According to r²SCAN, HfZrPd4Ga2 (space group P-6m2) has a Fermi-level density of states of 0.58 per eV per atom.
According to r²SCAN, gamma-brass Ni2Zn11 has a room-temperature resistivity of 8.8 μΩ·cm.